| Formula | Space group | Case | Functional | Average nearest-neighbour interatomic distance [Å] | Shortest B–X distance (X in the first shell) [Å] | Longest B–X distance (X = first-shell neighbor) [Å] |
|---|---|---|---|---|---|---|
| Cr2B | Fddd, No. 70 | +4.5% strain along the [100] axis, no transverse cell relaxation | r2SCAN | 2.173 | 2.127 | 2.275 |